Calculated properties

ZnNi4O8 (space group R-3m, No. 166) | r²SCAN+U | formation energy from the elements -1.0 eV atom⁻¹